{"compound": "tetragonal AlIr₂SiSr₂", "space_group": "No. 99", "method": "r²SCAN", "conventional cell volume [Å³]": 142.4, "number of formula units Z": 1, "volume per atom [Å³]": 23.73}
{"compound": "Rh2Al2Si", "space_group": "P-3m1", "method": "PET-MAD-S 1.6 (machine-learned potential)", "volume of the unit cell [Å³]": 73.64, "number of formula units Z": 1}
{"compound": "triclinic Cu₂S₂V", "space_group": "No. 1", "method": "r2SCAN+rVV10", "volume of the unit cell (55 atoms) [Å³]": 839.3, "volume per atom [Å³]": 15.26}
{"compound": "tetragonal Co₂Ga₂Hf", "space_group": "No. 139", "method": "PBEsol", "unit cell volume [Å³]": 141.7, "number of atoms in the cell": 10, "volume per atom [Å³]": 14.17}
{"compound": "tetragonal AuTe₂Y", "space_group": "No. 113", "method": "r2SCAN+rVV10", "volume of the conventional unit cell [Å³]": 227.1, "number of atoms in the cell": 8}
{"compound": "orthorhombic FeSb₂ (iron diantimonide)", "space_group": "No. 58", "method": "r²SCAN", "cell volume V [Å³]": 126.3, "number of formula units Z": 2}
{"compound": "orthorhombic GeSi₅", "space_group": "No. 44", "method": "PBEsol", "unit-cell volume (12 atoms) [Å³]": 245.4}
{"compound": "tetragonal MgSnO₃ (magnesium metastannate)", "space_group": "No. 99", "method": "PBEsol", "volume of the unit cell (5 atoms) [Å³]": 68.26}
{"compound": "tetragonal HfIn₂", "space_group": "No. 123", "method": "HSE03", "conventional cell volume (3 atoms) [Å³]": 71.29, "volume per atom [Å³]": 23.76}
{"compound": "rhombohedral Sn₃Te₈Ti", "space_group": "No. 166", "method": "PBEsol", "cell volume V (hexagonal axes, Z = 3) [Å³]": 1077}
{"compound": "tetragonal Ba₄NbO₁₂Sc₂Ta", "space_group": "No. 139", "method": "LDA", "unit cell volume [Å³]": 536.7, "number of atoms in the cell": 40, "volume per atom [Å³]": 13.42}
{"compound": "orthorhombic CoPd₃Si₈", "space_group": "No. 65", "method": "SOGGA", "unit cell volume [Å³]": 352.6, "number of atoms in the cell": 24, "volume per atom [Å³]": 14.69}